{"compound": "LiNbO3-type TiNiO3", "method": "rigid-ion Morse (force field)", "unit cell volume (hexagonal axes, Z = 6) [Å³]": 304.9, "volume per atom [Å³]": 10.16}
{"compound": "hexagonal SnAgSr", "space_group": "P-6m2, #187", "method": "r²SCAN", "unit-cell volume (Z = 1) [Å³]": 83.07}
{"compound": "tetragonal WZrO5", "space_group": "I4mm, #107", "method": "revPBE", "unit cell volume (Z = 2) [Å³]": 282.3}
{"compound": "tetragonal AgPt8", "space_group": "I4/mmm, #139", "method": "GGA-PBEsol", "unit cell volume (Z = 2) [Å³]": 272.7, "volume per atom [Å³]": 15.15}
{"compound": "rhombohedral Y2SrP", "space_group": "R-3m, #166", "method": "N12", "unit cell volume (hexagonal axes) [Å³]": 386.4, "number of atoms in the cell": 12}
{"compound": "monoclinic Au2BiLuBa2Te6", "space_group": "C2/m, #12", "method": "PET-OMat-S (machine-learned potential)", "volume of the unit cell (24 atoms) [Å³]": 789.2, "volume per atom [Å³]": 32.88}
{"compound": "tetragonal AlZr2Si2", "space_group": "P4/mbm, #127", "method": "r²SCAN", "cell volume V (10 atoms) [Å³]": 171.9, "volume per atom [Å³]": 17.19}
{"compound": "trigonal Al2ZnAu2Y", "space_group": "P-3m1, #164", "method": "r²SCAN", "unit cell volume [Å³]": 111.8, "number of atoms in the cell": 6}
{"compound": "tetragonal NiTa", "space_group": "P4/nmm, #129", "method": "GGA-PBEsol", "volume of the conventional unit cell [Å³]": 56.28, "number of atoms in the cell": 4, "volume per atom [Å³]": 14.07}
{"compound": "orthorhombic Ag3Ni5", "space_group": "Fmmm, #69", "method": "MACE-MPA-0 (machine-learned potential)", "unit cell volume [Å³]": 433.3, "number of formula units Z": 4}
{"compound": "CuAgCl2", "space_group": "P-4m2", "method": "GGA-PBEsol", "unit-cell volume [Å³]": 86.88, "number of formula units Z": 1, "volume per atom [Å³]": 21.72}
{"compound": "trigonal Al3Ga2InSb6", "space_group": "P31m, #157", "method": "GGA-PBE", "cell volume (12 atoms) [Å³]": 370.5, "volume per atom [Å³]": 30.87}
{"compound": "orthorhombic Rh6TiSc5", "space_group": "Cmmm, #65", "method": "r²SCAN", "unit cell volume (24 atoms) [Å³]": 390.2}
{"compound": "tetragonal BeS", "space_group": "P4/nmm, #129", "method": "r²SCAN+D3(BJ)", "conventional cell volume [Å³]": 63.07, "number of formula units Z": 2}
{"compound": "trigonal VNiN", "space_group": "P3m1, #156", "method": "r²SCAN", "volume of the conventional unit cell (9 atoms) [Å³]": 85.59}
{"compound": "orthorhombic Hg3SeTe2", "space_group": "Imm2, #44", "method": "PET-OMAD-S+D3(BJ) (machine-learned potential)", "cell volume V (Z = 2) [Å³]": 377.4}
{"compound": "Ga2Al2As3P", "space_group": "Fmm2", "method": "GGA-PBE", "unit cell volume (32 atoms) [Å³]": 732.2}
{"compound": "tetragonal Pd2PtCd", "space_group": "P4/mmm, #123", "method": "r²SCAN", "unit cell volume (Z = 1) [Å³]": 63.67, "volume per atom [Å³]": 15.92}
{"compound": "hexagonal antiperovskite Ba3LiN", "method": "GGA-PBE", "conventional cell volume (Z = 2) [Å³]": 405.8, "volume per atom [Å³]": 40.58}
{"compound": "cubic TaBaO3", "space_group": "Pm-3m, #221", "method": "GGA-PBE", "cell volume V (Z = 1) [Å³]": 69.69, "volume per atom [Å³]": 13.94}
{"compound": "tetragonal ScSrS2", "space_group": "P4/mmm, #123", "method": "GGA-PBEsol", "unit cell volume (4 atoms) [Å³]": 86.10}
{"compound": "monoclinic Bi3InSTe5", "space_group": "Cm, #8", "method": "r²SCAN+rVV10", "unit cell volume (20 atoms) [Å³]": 678.3}
{"compound": "Ti2FeOs", "space_group": "Fm-3m", "method": "r²SCAN", "unit cell volume (Z = 4) [Å³]": 220.5, "volume per atom [Å³]": 13.78}
{"compound": "rhombohedral IrTe6I3", "space_group": "R-3c, #167", "method": "HSE06+D3", "volume of the conventional unit cell (hexagonal axes) [Å³]": 1903, "number of formula units Z": 6}